First-principles data

[r2SCAN+rVV10] NbNiTe5 in Cmcm: Fermi-level DOS projected onto Ni 3d orbitals (per eV per Ni atom) = 0.25, Fermi-level DOS projected onto Nb 4d orbitals (per eV per Nb atom) = 0.28, Fermi-level DOS projected onto Te 5s orbitals (per eV per Te atom) = 0.010, Fermi-level DOS projected onto Te 5p orbitals (per eV per Te atom) = 0.25
[DFT-r2SCAN] Mg3Co2In7 in C2/c: Fermi-level DOS projected onto Co 3d orbitals (per eV per Co atom) = 0.74, Fermi-level DOS projected onto In 5s orbitals (per eV per In atom) = 0.062, Fermi-level DOS projected onto In 5p orbitals (per eV per In atom) = 0.28
[DFT-r2SCAN] HfCu5Au6 in Immm: Fermi-level DOS projected onto Hf 5d orbitals (per eV per Hf atom) = 0.74, Fermi-level DOS projected onto Cu 3d orbitals (per eV per Cu atom) = 0.087, Fermi-level DOS projected onto Au 5d orbitals (per eV per Au atom) = 0.075
[DFT-r2SCAN] Y5Ga2Ge in I4/mcm: Fermi-level DOS projected onto Y 4d orbitals (per eV per Y atom) = 1.04, Fermi-level DOS projected onto Ga 4s orbitals (per eV per Ga atom) = 0.023, Fermi-level DOS projected onto Ga 4p orbitals (per eV per Ga atom) = 0.35, Fermi-level DOS projected onto Ge 4s orbitals (per eV per Ge atom) = 0.006, Fermi-level DOS projected onto Ge 4p orbitals (per eV per Ge atom) = 0.077
[r2SCAN+rVV10] La4BiAsSe2 in P2/m: Fermi-level DOS projected onto La 5d orbitals (per eV per La atom) = 0.62, Fermi-level DOS projected onto La 4f orbitals (per eV per La atom) = 0.12, Fermi-level DOS projected onto Bi 6s orbitals (per eV per Bi atom) = 0.001, Fermi-level DOS projected onto Bi 6p orbitals (per eV per Bi atom) = 0.11, Fermi-level DOS projected onto As 4s orbitals (per eV per As atom) = 0.002, Fermi-level DOS projected onto As 4p orbitals (per eV per As atom) = 0.071
[DFT-r2SCAN] CaCoRhAs2 in I-4m2: Fermi-level DOS projected onto Ca 3d orbitals (per eV per Ca atom) = 0.26, Fermi-level DOS projected onto Co 3d orbitals (per eV per Co atom) = 0.55, Fermi-level DOS projected onto Rh 4d orbitals (per eV per Rh atom) = 0.37, Fermi-level DOS projected onto As 4s orbitals (per eV per As atom) = 0.024, Fermi-level DOS projected onto As 4p orbitals (per eV per As atom) = 0.21
[DFT-r2SCAN] Y5Cu2Al in I4/mcm: Fermi-level DOS projected onto Y 4d orbitals (per eV per Y atom) = 1.34, Fermi-level DOS projected onto Cu 3d orbitals (per eV per Cu atom) = 0.10, Fermi-level DOS projected onto Al 3p orbitals (per eV per Al atom) = 0.70
[DFT-r2SCAN] ScMgZr in P4/nmm: Fermi-level DOS projected onto Sc 3d orbitals (per eV per Sc atom) = 0.82, Fermi-level DOS projected onto Zr 4d orbitals (per eV per Zr atom) = 1.05
[r2SCAN+U] NiGeAsO6 in P-31c: Fermi-level DOS projected onto Ni 3d orbitals (per eV per Ni atom) = 0.23, Fermi-level DOS projected onto Ge 4s orbitals (per eV per Ge atom) = 0.00, Fermi-level DOS projected onto Ge 4p orbitals (per eV per Ge atom) = 0.005, Fermi-level DOS projected onto As 4s orbitals (per eV per As atom) = 0.00, Fermi-level DOS projected onto As 4p orbitals (per eV per As atom) = 0.003, Fermi-level DOS projected onto O 2p orbitals (per eV per O atom) = 0.41
[r2SCAN+rVV10] CoTeSe2 in P21/m: Fermi-level DOS projected onto Co 3d orbitals (per eV per Co atom) = 0.66, Fermi-level DOS projected onto Te 5s orbitals (per eV per Te atom) = 0.021, Fermi-level DOS projected onto Te 5p orbitals (per eV per Te atom) = 0.37, Fermi-level DOS projected onto Se 4p orbitals (per eV per Se atom) = 0.41
[DFT-r2SCAN] La2Ni4AlP3 in P-4m2: Fermi-level DOS projected onto La 5d orbitals (per eV per La atom) = 0.46, Fermi-level DOS projected onto La 4f orbitals (per eV per La atom) = 0.086, Fermi-level DOS projected onto Ni 3d orbitals (per eV per Ni atom) = 0.50, Fermi-level DOS projected onto Al 3p orbitals (per eV per Al atom) = 0.29, Fermi-level DOS projected onto P 3p orbitals (per eV per P atom) = 0.27
[DFT-r2SCAN] Ni6RhZn2 in C2/m: Fermi-level DOS projected onto Ni 3d orbitals (per eV per Ni atom) = 0.94, Fermi-level DOS projected onto Rh 4d orbitals (per eV per Rh atom) = 1.03, Fermi-level DOS projected onto Zn 3d orbitals (per eV per Zn atom) = 0.019
[DFT-r2SCAN] Ho2MgGe2 in P4/mbm: Fermi-level DOS projected onto Ho 5d orbitals (per eV per Ho atom) = 0.43, Fermi-level DOS projected onto Ge 4s orbitals (per eV per Ge atom) = 0.003, Fermi-level DOS projected onto Ge 4p orbitals (per eV per Ge atom) = 0.13
[DFT-r2SCAN] Sc2Ni5As3 in Cmc21: Fermi-level DOS projected onto Sc 3d orbitals (per eV per Sc atom) = 0.46, Fermi-level DOS projected onto Ni 3d orbitals (per eV per Ni atom) = 0.68, Fermi-level DOS projected onto As 4s orbitals (per eV per As atom) = 0.027, Fermi-level DOS projected onto As 4p orbitals (per eV per As atom) = 0.30
[r2SCAN+rVV10] SrPtAuBi2 in P21/m: Fermi-level DOS projected onto Sr 4d orbitals (per eV per Sr atom) = 0.21, Fermi-level DOS projected onto Pt 5d orbitals (per eV per Pt atom) = 0.25, Fermi-level DOS projected onto Au 5d orbitals (per eV per Au atom) = 0.075, Fermi-level DOS projected onto Bi 6s orbitals (per eV per Bi atom) = 0.037, Fermi-level DOS projected onto Bi 6p orbitals (per eV per Bi atom) = 0.40
[DFT-r2SCAN] YFe2B2 in P-1: Fermi-level DOS projected onto Y 4d orbitals (per eV per Y atom) = 0.49, Fermi-level DOS projected onto Fe 3d orbitals (per eV per Fe atom) = 0.69, Fermi-level DOS projected onto B 2p orbitals (per eV per B atom) = 0.21
[DFT-r2SCAN] Fe6Zn2B in Fm-3m: Fermi-level DOS projected onto Fe 3d orbitals (per eV per Fe atom) = 0.36, Fermi-level DOS projected onto Zn 3d orbitals (per eV per Zn atom) = 0.004, Fermi-level DOS projected onto B 2p orbitals (per eV per B atom) = 0.26
[DFT-r2SCAN] Mg3Zr2Pt2 in R-3m: Fermi-level DOS projected onto Zr 4d orbitals (per eV per Zr atom) = 0.88, Fermi-level DOS projected onto Pt 5d orbitals (per eV per Pt atom) = 0.10
[DFT-r2SCAN] Y2Fe3Ir2B4 in Fmmm: Fermi-level DOS projected onto Y 4d orbitals (per eV per Y atom) = 0.14, Fermi-level DOS projected onto Fe 3d orbitals (per eV per Fe atom) = 0.30, Fermi-level DOS projected onto Ir 5d orbitals (per eV per Ir atom) = 0.068, Fermi-level DOS projected onto B 2p orbitals (per eV per B atom) = 0.051
[DFT-r2SCAN] Fe2Ni7 in P-62m: Fermi-level DOS projected onto Fe 3d orbitals (per eV per Fe atom) = 0.38, Fermi-level DOS projected onto Ni 3d orbitals (per eV per Ni atom) = 0.80
[DFT-r2SCAN] Ag5AuSn2 in Pbam: Fermi-level DOS projected onto Ag 4d orbitals (per eV per Ag atom) = 0.056, Fermi-level DOS projected onto Au 5d orbitals (per eV per Au atom) = 0.10, Fermi-level DOS projected onto Sn 5s orbitals (per eV per Sn atom) = 0.11, Fermi-level DOS projected onto Sn 5p orbitals (per eV per Sn atom) = 0.63
[DFT-r2SCAN] Sc6GaP2Se3 in C2/m: Fermi-level DOS projected onto Sc 3d orbitals (per eV per Sc atom) = 0.47, Fermi-level DOS projected onto Ga 4s orbitals (per eV per Ga atom) = 0.003, Fermi-level DOS projected onto Ga 4p orbitals (per eV per Ga atom) = 0.34, Fermi-level DOS projected onto P 3p orbitals (per eV per P atom) = 0.047, Fermi-level DOS projected onto Se 4p orbitals (per eV per Se atom) = 0.057
[DFT-r2SCAN] La3Mg3Pt2Au in P-62m: Fermi-level DOS projected onto La 5d orbitals (per eV per La atom) = 1.15, Fermi-level DOS projected onto La 4f orbitals (per eV per La atom) = 0.14, Fermi-level DOS projected onto Pt 5d orbitals (per eV per Pt atom) = 0.15, Fermi-level DOS projected onto Au 5d orbitals (per eV per Au atom) = 0.058